Computed values

ordered Hg₀.₄Cd₀.₆S₀.₈Se₀.₂ (I4̄m2) by DFT (r2SCAN) → direction-averaged hole mass m_h (harmonic mean) 0.201 m₀